tetragonal Ag3BiSe4 (space group I-42m, no. 121) was studied in r2SCAN meta-GGA, where its r.m.s. band velocity at the Fermi level equals 0.33 ×10⁶ m/s, its ω_log equals 5.7 meV, its λ-weighted rms phonon frequency √⟨ω²⟩ equals 9.6 meV, its λ⟨(ħω)²⟩ equals 50 meV², its energy below which phonons contribute 50% of the EPC constant λ equals 4.5 meV and its energy of the highest-frequency phonon mode equals 21 meV.
Within DFT (PBEsol), tetragonal Li2TlGaSe4 (space group I-42m, no. 121) (shear strain of +1.5% between the [001] and [110] directions) is found to have a harmonic mean of the directional hole effective masses of 0.323 m0, an energy difference ΔE with respect to the unstrained lattice of 0.263 meV per atom and a shear stress component of 0.225 GPa.
SrRh4As2 (space group P42/mnm) was studied in r2SCAN meta-GGA, where its shear modulus μ equals 64.2 GPa, its Young modulus equals 170 GPa, its lateral contraction ratio ν equals 0.32, its density ρ equals 9.19 g/cm3, its B equals 162 GPa and its A^U equals 0.43.
A Zr_{Si}-Cu_{i} pair in low quartz (silica) was studied in HSE06 hybrid DFT, where its (2+/+) defect level above the top of the valence band equals 1.48 eV and its (2+/+) defect level below the bottom of the conduction band equals 6.31 eV.
Within r2SCAN+U, tetragonal BaYCuFeO5 (space group P4mm, no. 99) (T = 600 K) is found to have a median speed of heat-carrying phonons along the lowest-κ direction of 2.0 km s⁻¹ and a median τ of heat-carrying phonons along the direction of lowest κ of 6.6 ps.
the (010) monoclinic SrCaO4 surface (space group C2/m, no. 12) (4.7 Å thick layer) was studied in r2SCAN meta-GGA, where its surface EA equals 0.88 eV.
Within r2SCAN meta-GGA, rhombohedral Ba3SrRhO6 (space group R-3c, no. 167) is found to have a shear modulus μ of 44.1 GPa, a Young modulus of 115 GPa, a lateral contraction ratio ν of 0.30, a density ρ of 6.31 g/cm3, a B of 96.2 GPa and an A^U of 0.18.
Within AM05, orthorhombic K2ZnSe2 (space group Ibam, no. 72) is found to have an atomic volume of 29.6 Å3/atom.
Within r2SCAN+U, rhombohedral Sr6YCr(BO3)6 (space group R-3, no. 148) is found to have a magnitude of e²qQ/h at the B site of 2.62 MHz and a highest B NQR frequency of 1.32 MHz.
Within r2SCAN+SOC, monoclinic K2LiAsO4 (space group C2/m, no. 12) is found to have a VB spin splitting of 0.00 meV, a valence-band spin-splitting strength α_v of 0.00 eV Å, a spin splitting Δ_CB of 0.00 meV and a spin-splitting coefficient α_CB of 0.00 eV Å.
Within r2SCAN meta-GGA, tetragonal Mg6AuIn (space group P4/mmm, no. 123) is found to have an Au 5d electron count per atom (filled states) of 9.8, an E_F-referenced center of mass of the occupied Au 5d partial DOS of -5.10 eV, an In 5s electron count per atom (filled states) of 1.7, an E_F-referenced center of mass of the occupied In 5s partial DOS of -5.66 eV, an In 5p electron count per atom (filled states) of 3.7 and an E_F-referenced center of mass of the occupied In 5p partial DOS of -2.54 eV.
Within optB88-vdW, the Va_{Ru}^{0} defect in hexagonal NbRuGe (space group P-6m2, no. 187) (periodic cell with 36 atoms) is found to have a D(E) averaged from about 0.4 eV below to about 0.4 eV above E_F of 0.619 states/eV per atom.
Within r2SCAN with HSE06 band edges, Al vacancy in AlGeO3 (space group P-31m) is found to have a 0–0 transition energy for electron capture starting from charge state -2 of 2.07 eV, a Franck–Condon shift for electron capture at charge -2 of 0.87 eV, a mean phonon energy E_ph for capture of an electron by the -2 charge state of 69 meV, a lower limit of the Huang-Rhys parameter for electron capture at q = -2 of 12.6, a configuration-coordinate crossing-point barrier for electron capture by the -2 charge state of 0.41 eV and a PL peak position for radiative electron capture by the -2 charge state of 1.20 eV.
Within HSE06+SOC, orthorhombic germanium monoxide (space group Pmn21, no. 31) is found to have a ratio of electrical conductivity to relaxation time at 900 K without doping of 0.00049 ×10¹⁸ per Ω m s.
Within r2SCAN+SOC, electrons in triclinic SrCaYBiO6 (space group P-1, no. 2) is found to have a Seebeck coefficient S at T = 600 K and doping concentration 1e+18 cm⁻³ of -607 μV K⁻¹, a Seebeck coefficient S at T = 600 K and doping concentration 1e+19 cm⁻³ of -411 μV K⁻¹, a Seebeck coefficient S at T = 600 K and doping concentration 1e+20 cm⁻³ of -231 μV K⁻¹ and a Seebeck coefficient S at T = 600 K and doping concentration 1e+21 cm⁻³ of -100 μV K⁻¹.
anti-rutile dititanium nitride (-4.5% strain along the [001] axis, no transverse cell relaxation) was studied in HSE06 hybrid DFT, where its D(E) averaged from about 0.2 eV below to about 0.2 eV above E_F equals 0.321 states/eV per atom, its energy difference ΔE with respect to the unstrained lattice equals 41.98 meV per atom and its longitudinal stress in uniaxial tension (+) or compression (−) equals -26.06 GPa.
cubic BiRhTe (space group P213, no. 198) (temperature: 600, bands: hse06, doping: 19) was studied in Boltzmann transport at a constant relaxation time (r2SCAN's bands fitted to HSE06's, without spin-orbit coupling), where its CRTA Seebeck coefficient α at 600 K for 10¹⁹ cm⁻³ electron doping equals -137 μV K⁻¹, its conductivity mass of electrons (n = 10¹⁹ cm⁻³, T = 600 K) equals 0.84 m0, its N_v*K* for 10¹⁹ electrons/cm³ at T = 600 K equals 3.5, its maximum n-type power factor at 600 K (τ = 10 fs) equals 48.7 μW/(cm K²), its best-axis power factor S²σ at optimal electron doping at 600 K for a relaxation time of 10 fs equals 48.7 μW/(cm K²) and its best-to-worst-axis S²σ ratio at 600 K, at the electron concentration that maximises the best-axis S²σ equals 1.0.
Electrons in AgMgGaF6 (space group P-31c) was studied in r2SCAN+SOC, where its Seebeck coefficient S at T = 900 K and doping concentration 1e+18 cm⁻³ equals -557 μV K⁻¹, its Seebeck coefficient S at T = 900 K and doping concentration 1e+19 cm⁻³ equals -360 μV K⁻¹ and its Seebeck coefficient S at T = 900 K and doping concentration 1e+20 cm⁻³ equals -177 μV K⁻¹.
Within r2SCAN+rVV10 with HSE06 band edges, P4/nmm TmOI(001) covered by P4/nmm BiOF(001) (remark: 4f levels left out) is found to have a valence band discontinuity ΔE_v (positive if higher in BiOF) of -0.74 eV.
hexagonal SrRh6B4 (space group P6/mmm, no. 191) was studied in r2SCAN meta-GGA, where its C11 equals 294 GPa, its C12 equals 129 GPa, its C13 equals 122 GPa, its C33 equals 430 GPa and its C44 equals 88.8 GPa.
NpSbTe4 (space group C2/m) was studied in r2SCAN+rVV10, where its distance between the nearest neptunium and tellurium atoms equals 3.02 Å and its distance between the nearest antimony and tellurium atoms equals 3.03 Å.
Within r2SCAN meta-GGA, monoclinic Na2TlRhO4 (space group P2/m, no. 10) is found to have a calculated smallest direct gap of 1.26 eV and a calculated band gap including spin-orbit coupling of 1.06 eV.
Within r2SCAN+rVV10, a film of Au(111) on VSi2(0001) (C40 structure) is found to have a W_sep of 2.54 J m-2, a min(W_sep, 2γ_metal) of 2.45 J m-2, a Young contact angle θ_Y of 0 degrees and an equilibrium interfacial distance d_0 of 2.20 Å.
Within r2SCAN meta-GGA, orthorhombic Cs3ZnSn4 (space group Pmmn, no. 59) is found to have a density of states at the Fermi energy including spin-orbit interaction of 0.33 per eV per atom.